Simulation summary

Crystal, Symmetry, Functional, Result
YIn3 on AlN(10-10), -, DFT (r2SCAN), interface energy 1.81 J/m²
hexagonal Ca₂Sn₃O₈, P6₃mc, DFT (r2SCAN), electronic permittivity 3.45; ionic permittivity 5.48; refractive index 1.86; birefringence 0.179; reflectance below the gap 0.090; electronic polarisability 19.8 Å³ per formula unit
orthorhombic YZn₂Sn₂, Cmcm, DFT (r2SCAN), states at the Fermi level per eV per atom of its element (Y 4d) 0.40; states at the Fermi level per eV per atom of its element (Zn 3d) 0.005; states at the Fermi level per eV per atom of its element (Sn 5s) 0.036; states at the Fermi level per eV per atom of its element (Sn 5p) 0.25
Rh4IrAl5, P4/mmm, DFT (r2SCAN), interband ε2 (0.5 eV) 18; interband ε2 (0.75 eV) 22; interband ε2 (1 eV) 22; interband ε2 (1.25 eV) 20; interband ε2 (1.5 eV) 18; interband ε2 (2 eV) 14